- Mo3CoP4 (P6_3/mmc, no. 194): r2SCAN+rVV10 cell volume V 218.6 Å³, number of atoms in the cell 16
- Ca2Ir (Fm-3m, no. 225): r2SCAN cell volume V 318.6 Å³, number of formula units Z 4
- barium diazenide (BaN2) (C2/c, no. 15): r2SCAN cell volume V 223.0 Å³, number of atoms in the cell 12
- CdMgTe2 (P4/mmm): PW91 cell volume V 112.4 Å³, number of formula units Z 1